With DFT (r2SCAN), we obtain for Cu₂MgS₄Si in #121 ((001)-plane biaxial strain: +1.5%) a lowest optical phonon frequency at Γ (imaginary shown as negative) of 86.39 cm⁻¹, an average ε∞ of 6.052, a direction-averaged n(0) of 2.460 and a refractive index difference ne − no of 0.057. Calculations on AgO₄Se in #2 with MACE-MPA-0 (machine-learned potential) (remark: without LO-TO splitting) yield a maximum zone-center phonon frequency (no LO-TO splitting) of 725 cm⁻¹. With DFT (r2SCAN), we obtain for calcium indium nitride (Ca₅In₂N₄) in #64 a relative change in magnetic moment per unit volumetric strain, (dM/M)/(dV/V) of 0.23 and a bulk modulus of 71.4 GPa. With DFT (r2SCAN), we obtain for calcium aluminum silicide (CaAl₂Si₂) in #164 a stiffness coefficient c11 of 151 GPa, a stiffness coefficient c12 of 42.2 GPa, a stiffness coefficient c13 of 28.9 GPa, a stiffness coefficient c33 of 109 GPa, a stiffness coefficient c44 of 41.5 GPa and a stiffness coefficient c14 of 8.2 GPa. With DFT (r2SCAN), we obtain for chalcopyrite Ga₀.₅Al₀.₅P (remark: signs depend on the cell's orientation) an electronic part of the linear electro-optic coefficient r41 of -1.60 pm/V and an electronic part of the linear electro-optic coefficient r63 of -1.60 pm/V. With DFT (r2SCAN), we obtain for the (110) surface of Nb-Fe-Ru compound NbFe₄Ru in #216 (top layer a half layer of Fe, then NbFe₂Ru) a work function φ of 4.07 eV. Calculations on gadolinium yttrium nitride (Gd₅YN₆) in #12 with DFT (r2SCAN) yield a per-atom electron population of the occupied N(2p) states of 4.1 and a centroid of the occupied N 2p PDOS (EF = 0) of -2.08 eV. Calculations on rhombohedral Al₄C₃ ((112̄0)-plane biaxial strain: -1.5%) with SCAN+rVV10 yield an energy difference ΔE with respect to the unstrained lattice of 6.231 meV per atom and a mean biaxial stress (tension positive) of -6.061 GPa.